Computed values

r2SCAN+rVV10 gives tetragonal AlInAs2(001) [zincblende (100)] grown on cubic CuBr(100), coincidence cell 2 a shortest interfacial contact distance of 2.28 Å.